First-principles data

Within r²SCAN, Dy$_{4}$B$_{6}$O$_{15}$ in C2/c, no. 15 is found to have a shear modulus of 89.7 GPa, a Young's modulus of 229 GPa, a Poisson ratio of 0.28, a density of 6.69 g/cm³, a hydrostatic bulk modulus of 171 GPa and a universal anisotropy index of 0.38. Y3Ru2Pt in P4/mmm was studied in r²SCAN, where its shear modulus equals 51.6 GPa, its Young's modulus equals 136 GPa, its Poisson ratio equals 0.31, its density equals 9.19 g/cm³, its hydrostatic bulk modulus equals 121 GPa and its universal anisotropy index equals 0.24. Within r²SCAN, Lu$_{8}$PdGe$_{3}$O$_{20}$ in P1, no. 1 is found to have a shear modulus of 58 GPa and a Young's modulus of 147 GPa. Y$_{6}$SbTe$_{3}$Se$_{2}$ in C2/m, no. 12 was studied in r²SCAN+rVV10, where its shear modulus equals 35.4 GPa, its Young's modulus equals 91.1 GPa, its Poisson ratio equals 0.29, its density equals 6.06 g/cm³, its hydrostatic bulk modulus equals 71.1 GPa and its universal anisotropy index equals 2.6. La6O5N in C2/m was studied in r²SCAN, where its shear modulus equals 66.4 GPa, its Young's modulus equals 171 GPa, its Poisson ratio equals 0.29, its density equals 7.42 g/cm³, its hydrostatic bulk modulus equals 133 GPa and its universal anisotropy index equals 0.34. Within r²SCAN, Y3PtGa3Si2 in P-62m is found to have a shear modulus of 45.5 GPa, a Young's modulus of 118 GPa, a Poisson ratio of 0.29, a density of 6.96 g/cm³, a hydrostatic bulk modulus of 94.4 GPa and a universal anisotropy index of 2.1. Within r²SCAN+rVV10, BaGeTeO6 in P312 is found to have a shear modulus of 51 GPa and a Young's modulus of 132 GPa. Tl$_{2}$PbZrSe$_{4}$ in C2/c, no. 15 was studied in r²SCAN+rVV10, where its shear modulus equals 23.7 GPa, its Young's modulus equals 60.2 GPa, its Poisson ratio equals 0.27, its density equals 7.56 g/cm³, its hydrostatic bulk modulus equals 43.6 GPa and its universal anisotropy index equals 1.4. CrMnCuAu in I-4m2, no. 119 was studied in r²SCAN, where its shear modulus equals 58.7 GPa, its Young's modulus equals 152 GPa, its Poisson ratio equals 0.29, its density equals 10.5 g/cm³, its hydrostatic bulk modulus equals 122 GPa and its universal anisotropy index equals 1.1. Within r²SCAN, ScGeSe$_{3}$ in R-3, no. 148 is found to have a shear modulus of 15 GPa and a Young's modulus of 37 GPa. triclinic NiV$_{2}$O$_{6}$ was studied in r²SCAN+U, where its shear modulus equals 61 GPa and its Young's modulus equals 154 GPa. Within r²SCAN+U, CaNi2(P2O7)2 in P1 is found to have a shear modulus of 38.1 GPa, a Young's modulus of 96.5 GPa, a Poisson ratio of 0.26, a density of 3.38 g/cm³, a hydrostatic bulk modulus of 64.6 GPa and a universal anisotropy index of 1.2. Within r²SCAN, BaSrCu$_{2}$As$_{2}$ in P-3m1, no. 164 is found to have a shear modulus of 42 GPa and a Young's modulus of 102 GPa. FeGe$_{3}$ in P-1, no. 2 was studied in r²SCAN, where its shear modulus equals 45 GPa. Within r²SCAN+rVV10, C12H6N2O4Pb in Pmn21 is found to have a shear modulus of 11.6 GPa, a Young's modulus of 31.2 GPa, a Poisson ratio of 0.35, a density of 2.91 g/cm³, a hydrostatic bulk modulus of 21.3 GPa and a universal anisotropy index of 8.7. Tm$_{3}$Ir$_{3}$Ga$_{8}$ in Immm, no. 71 was studied in r²SCAN, where its shear modulus equals 58.5 GPa, its Young's modulus equals 150 GPa, its Poisson ratio equals 0.28, its density equals 11.1 g/cm³, its hydrostatic bulk modulus equals 114 GPa and its universal anisotropy index equals 0.20.